First-principles data

- triclinic CoSb$_2$O$_3$Br$_2$ (P$\bar{1}$): r2SCAN+U+rVV10 CBM effective mass 1.30 m_e
- Ca2PbSnTe4 (P4/mmm): r2SCAN+rVV10 CBM effective mass 0.17 m_e
- rhombohedral PbSiF$_6$ (R$\bar{3}$m): r2SCAN meta-GGA CBM effective mass 0.85 m_e
- monoclinic Ba$_6$TeS$_5$ (C2/m): r2SCAN+rVV10 CBM effective mass 0.44 m_e
- trigonal MgCu$_2$Se$_2$ (P$\bar{3}$m1): DFT-LDA CBM effective mass 0.08 m_e
- orthorhombic Nd$_2$HfS$_5$ (Pnma): r2SCAN meta-GGA CBM effective mass 0.63 m_e
- monoclinic BiBr$_2$I (C2/m): r2SCAN+D3(BJ) CBM effective mass 0.65 m_e
- Fr2NiI5 (I4mm): r2SCAN+U+rVV10 CBM effective mass 1.50 m_e
- orthorhombic Al$_3$As$_2$Sb (Imm2): HLE17 CBM effective mass 0.13 m_e
- Ag2InCl5 (Cm): r2SCAN+rVV10 CBM effective mass 0.45 m_e
- KAuS2 (P4/mbm): r2SCAN meta-GGA CBM effective mass 0.68 m_e
- hexagonal Hf$_2$N$_2$Se (P6$_3$/mmc), (0001) in-plane biaxial strain of +0.8%: r2SCAN meta-GGA CBM effective mass 0.43 m_e